| Formula | Space group | Functional | Result |
|---|---|---|---|
| C4H16ClI5N8S4 | P21/c | r2SCAN+rVV10 | unit cell volume 1212 Å³; number of atoms in the cell 76 |
| Mn₂Fe₂Pt₄B | P4/mmm | r²SCAN | unit cell volume 122.5 Å³; number of formula units Z 1; volume per atom 13.61 Å³ |
| Ti₃C₂O | C2/m | r²SCAN | unit cell volume 240.4 Å³; number of atoms in the cell 24 |
| MnHfO₃ | R3c | r²SCAN | unit cell volume (hexagonal axes) 358.8 Å³; number of formula units Z 6 |